{"formula": "Ta4Nb7", "sg": "P-1", "xc": "LDA (VWN)", "density of electronic states g(E) within roughly 0.4 eV on either side of the Fermi level [states/eV per atom]": 1.433}
{"formula": "Cs3Na3Sb2", "sg": "P3m1", "xc": "MACE-MPA-0 (machine-learned potential)", "C44 [GPa]": 5.03, "Voigt-Reuss-Hill Poisson ratio ν_VRH": 0.235, "longitudinal wave velocity of the polycrystalline aggregate [km/s]": 2.384, "transverse sound velocity v_t of the polycrystalline aggregate [km/s]": 1.402, "Debye temperature derived from elastic moduli [K]": 129.3}